Zr$_{3}$Pd$_{3}$Sb$_{4}$ in I-43d | HSE06 | calculated minimum direct band gap: 1.12 eV | calculated SOC-corrected band gap: 0.75 eV | calculated E$_{g}$^dir (with SOC): 1.03 eV
F5 K1 Se1 in No. 62 | HSE06 | calculated minimum direct band gap: 6.26 eV | calculated SOC-corrected band gap: 6.25 eV